Calculated properties

We ran r²SCAN on Ba₇PdAu₄ (#8) and found that its plasma frequency is 1.92 eV, its rms Fermi velocity is 2.97 ×10⁵ m/s, its resistivity times mean free path is 42.4 ×10⁻¹⁶ Ω m², its lowest plasma frequency is 1.65 eV, its highest plasma frequency is 2.25 eV and its resistivity times mean free path along best axis is 32.8 ×10⁻¹⁶ Ω m². We ran r²SCAN on Ca2NiCu (Amm2) and found that its colour CIELAB (L*) is 79, its colour CIELAB (a*) is -1, its colour CIELAB (b*) is 4 and its colour CIELAB (C*) is 4.